{"formula": "ZnGaON", "sg": "P1", "xc": "r2SCAN meta-GGA", "heat of formation [eV atom⁻¹]": -1.06}
{"formula": "tetragonal Ni₂CuIn", "sg": "I4/mmm", "xc": "r2SCAN meta-GGA", "n(In 5p) per atom summed over filled states": 2.6, "centroid of the occupied In 5p PDOS (EF = 0) [eV]": -3.85}